1. Na1 O2 Y1 in P6_3/mmc, ε_[11-20] = +1%, uniaxial: DFT (r2SCAN) average strain perpendicular to the loading direction -0.192 %
2. S6 Sn3 Te2 Ti1 in P3m1, ε_[11-20] = -1.5%, uniaxial: r2SCAN+D3(BJ) average strain perpendicular to the loading direction 0.396 %
3. alpha-B in R-3m, +2.25% uniaxial strain along [11-20]: DFT (r2SCAN) average strain perpendicular to the loading direction -0.364 %
4. Ba2 S2 Te2 Zr1 in I4/mmm, ε_[001] = +3%, uniaxial: hybrid DFT (HSE06) average strain perpendicular to the loading direction -0.325 %
5. As1 Ga2 In2 N3 in P3m1, ε_[0001] = +0.8%, uniaxial: DFT (r2SCAN) average strain perpendicular to the loading direction -0.208 %
6. Au1 Cs5 O2 Te1 in P4/mmm, ε_[001] = +0.75%, uniaxial: hybrid DFT (HSE06) average strain perpendicular to the loading direction -0.221 %
7. Ag1 Te2 Zn1 in I-42d, ε_[110] = -1.5%, uniaxial: DFT (r2SCAN) average strain perpendicular to the loading direction 0.671 %
8. ordered AgCl0.5I0.5 in P3m1, ε_[11-20] = +1.5%, uniaxial: DFT-PBEsol average strain perpendicular to the loading direction -0.657 %
9. ordered In0.5Al0.5N in P3m1, ε_[0001] = -0.75%, uniaxial: DFT (r2SCAN) average strain perpendicular to the loading direction 0.199 %